First-principles data

r²SCAN with spin–orbit coupling gives Cu2HgSnTe4 in I-42m, No. 121 (remark: The undoped crystal's own electrons and holes change the coefficient by 10 μV/K or more up to 10²⁰ per cm³ at 300 K, up to 10²⁰ at 600 K and up to 10²⁰ at 900 K, and the second set's often at heavier doping and lower temperature too. Those values, of which some even have their sign reversed, hang on the overlap, and on giving electrons and holes the same relaxation time. r2SCAN can close a real gap. HSE06 gives these bands a gap of 0.19 eV) an undoped electrical conductivity over relaxation time along the a axis at 300 K of 8.5 ×10¹⁸ per Ω m s, an undoped electrical conductivity over relaxation time along the a axis at 600 K of 11 ×10¹⁸ per Ω m s, an undoped electrical conductivity over relaxation time along the a axis at 900 K of 14 ×10¹⁸ per Ω m s, a ratio of c-axis electrical conductivity to relaxation time at 300 K without doping of 8.0 ×10¹⁸ per Ω m s, a ratio of c-axis electrical conductivity to relaxation time at 600 K without doping of 9.8 ×10¹⁸ per Ω m s and a ratio of c-axis electrical conductivity to relaxation time at 900 K without doping of 13 ×10¹⁸ per Ω m s.